Co2Pt2Zn (I4/mmm) was studied in r²SCAN, where its largest atom-resolved magnetic moment equals 2.13 Bohr magnetons, its saturation magnetization equals 0.00 T, its spin polarization ratio at the Fermi energy (absolute value) equals 0.0 % and its energy by which FM order is favored over the best competing order equals -7 meV per magnetic atom.

Nb2TaC3 (P-3m1) was studied in GGA-PBE (remark: doubtful: it includes the strain energy of another functional's geometry), where its heat of formation equals -0.65 eV atom⁻¹.